crystal	space group	theory	result
K2NbSbO6	Fm-3m	DSH	calculated band-gap energy 5.04 eV
tetragonal AlB<sub>2</sub>P<sub>2</sub>As	I-4m2, No. 119	GGA-PBEsol	directional harmonic mean hole mass ⟨1/m<sub>h</sub>*⟩⁻¹ 0.279 mₑ; Voigt–Reuss–Hill shear modulus 88.53 GPa; Young's modulus (Voigt–Reuss–Hill average) 214.4 GPa; c<sub>11</sub> 253.8 GPa; c<sub>12</sub> 31.81 GPa